Calculated properties

Crystal; Space group; Method; Result
CsNpBr6; R-3m; r2SCAN+U; "volume of the unit cell (hexagonal axes) 940.8 Å³; number of atoms in the cell 24"
FeCuC; C2/m; r2SCAN meta-GGA; conventional cell volume (Z = 12) 402.8 Å³